Simulation summary

We ran r2SCAN+rVV10 on AsNd5Te4 [No. 166] and found that its volume per atom is 30.7 Å3/atom.